According to r²SCAN, La4Mg3Sn [R-3m, no. 166] has an average Bader charge of La of 0.87 e, an average Bader charge of Mg of -0.51 e and an average Bader charge of Sn of -1.95 e.
At the r2SCAN+U level, huntite-type NdFe3(BO3)4 shows an average Bader charge of Nd of 2.30 e, an average Bader charge of Fe of 2.02 e, an average Bader charge of B of 2.42 e and an average Bader charge of O of -1.51 e.
According to r²SCAN, LiAgSb2Se4 [P2/m, no. 10] has an average Bader charge of Li of 0.91 e, an average Bader charge of Ag of 0.40 e, an average Bader charge of Sb of 1.03 e and an average Bader charge of Se of -0.84 e.
According to r2SCAN+U, Y2Ni2O7 [Fd-3m, no. 227] has an average Bader charge of Y of 2.24 e, an average Bader charge of Ni of 1.57 e and an average Bader charge of O of -1.09 e.
At the r²SCAN level, NiCd [Fd-3m] shows an average Bader charge of Ni of -0.17 e and an average Bader charge of Cd of 0.17 e.
At the r2SCAN+rVV10 level, NaSrTmCl6 [P-31c] shows an average Bader charge of Na of 0.90 e, an average Bader charge of Sr of 1.63 e, an average Bader charge of Tm of 2.13 e and an average Bader charge of Cl of -0.78 e.
According to r²SCAN, KAmO3 [Pm-3m, no. 221] has an average Bader charge of K of 0.85 e, an average Bader charge of Am of 2.47 e and an average Bader charge of O of -1.11 e.
According to r²SCAN, orthorhombic PbCrO4 has an average Bader charge of Pb of 1.59 e, an average Bader charge of Cr of 2.17 e and an average Bader charge of O of -0.94 e.